First-principles data

Task: estimate the r²SCAN result for YAlWO6 (P312).
Answer: lowest optical phonon at the zone centre (negative if imaginary) 126.5 cm⁻¹, mean lattice thermal conductivity at 300 K 7.006 W/(m K), lattice thermal conductivity across the c axis at 300 K 7.409 W/(m K), lattice thermal conductivity along the c axis at 300 K 6.200 W/(m K) and mean lattice thermal conductivity at 300 K with a single isotope of each element 7.022 W/(m K)

Task: estimate the r²SCAN result for Co3Ni2 (P4/mmm).
Answer: interband ε2 (0.5 eV) 63, interband ε2 (0.75 eV) 47, interband ε2 (1 eV) 33, interband ε2 (1.25 eV) 27, interband ε2 (1.5 eV) 24 and interband ε2 (2 eV) 22

Q: What does r2SCAN+rVV10 give for Bi14PdBr16 (P-1)?
A: The elastic constant (C11) is 26.6 GPa, the elastic constant (C12) is 14.0 GPa, the elastic constant (C13) is 16.4 GPa, the elastic constant (C22) is 25.3 GPa, the elastic constant (C23) is 14.3 GPa and the elastic constant (C33) is 31.7 GPa.

Task: estimate the PBEsol result for Ni2CoPtSi2 (#99).
Answer: bulk modulus 229 GPa

Task: estimate the r2SCAN+U result for Sr2CoWO6 (P-1).
Answer: electrons per atom (filled shells, Co 3d) 7.2, band centre from the valence band top (filled shells, Co 3d) -2.53 eV, electrons per atom (filled shells, W 5d) 3.0, band centre from the valence band top (filled shells, W 5d) -4.98 eV, electrons per atom (filled shells, O 2p) 5.1 and band centre from the valence band top (filled shells, O 2p) -2.99 eV

Q: What does r²SCAN give for Pd4VZr2As4 (#6)?
A: The elastic constant (C46) is -0.4 GPa.

Q: What does r2SCAN+rVV10 give for Sn3TeSe2 (#14) (temperature: 300)?
A: The lattice thermal conductivity in its best direction at 300 K by the Boltzmann equation in r2SCAN is 1.49 W/(m K), the mean lattice thermal conductivity with one isotope of each element at 300 K by the Boltzmann equation in r2SCAN is 1.05 W/(m K), the share of the heat-carrying phonons' scattering that is by four-phonon collisions at 300 K by the Boltzmann equation in r2SCAN is 14.0 %, the free path beyond which half of the heat is carried at 300 K by the Boltzmann equation in r2SCAN is 17.3 nm, the lattice thermal conductivity along a at 300 K by the Boltzmann equation in r2SCAN is 1.25 W/(m K) and the lattice thermal conductivity along b at 300 K by the Boltzmann equation in r2SCAN is 0.63 W/(m K).

Q: What does r2SCAN+U give for TiCr2NiO6 (#146) (T/K = 300)?
A: The lattice thermal conductivity is 20 W/(m K), the isotopically pure lattice thermal conductivity is 20 W/(m K), the lattice thermal conductivity in 100 nm grains is 10 W/(m K), the lattice thermal diffusivity is 6.6 mm²/s, the isochoric heat capacity is 3.06 MJ/(m³ K) and the heat capacity weighted anharmonic linewidth percent of frequency is 0.97.

Task: estimate the r²SCAN result for ZnIr3Sc4 (#166).
Answer: wavelength (dip in reflectance) 430 nm and reflectance (dip in reflectance) 31 %

Q: What does SevenNet-0 (machine-learned potential) give for RhMn2B2 (#65) ([010]–[001] shear strain: +3%)?
A: The lowest optical phonon at the zone centre (negative if imaginary) is 76.46 cm⁻¹.

Q: What does r2SCAN+rVV10 give for AlBa3Sb3 (#64)?
A: The rms displacement at 298 K (Sb, a) is 0.112 Å, the rms displacement at 298 K (Sb, b) is 0.118 Å and the rms displacement at 298 K (Sb, c) is 0.112 Å.

Q: What does r²SCAN give for AlSiCN (#156) (T/K = 300)?
A: The lattice thermal conductivity within one 100 nm grain (a) is 92 W/(m K), the lattice thermal conductivity within one 100 nm grain (b) is 92 W/(m K) and the lattice thermal conductivity within one 100 nm grain (c) is 60 W/(m K).

Q: What does r2SCAN+SOC give for AuCoSr2N (#123)?
A: The density of states within about 0.2 eV of the Fermi level is 0.428 states/eV per atom.

Task: estimate the r²SCAN result for AgMg3Li (#63).
Answer: volume 19.1 Å³/atom

Task: estimate the r2SCAN + SOC result for electrons in the conduction band of MgMoO4·H2O (#2) (remark: The electrons are so heavy that they may hop rather than move in bands, which the calculation assumes).
Answer: highest power factor over relaxation time (300 K) 7.1 ×10¹⁰ W/(m K² s), highest power factor over relaxation time (600 K) 8.4 ×10¹⁰ W/(m K² s) and highest power factor over relaxation time (900 K) 8.4 ×10¹⁰ W/(m K² s)

Task: estimate the HISS+SOC result for BiScSr2O6 (#87).
Answer: computed smallest direct gap 4.540 eV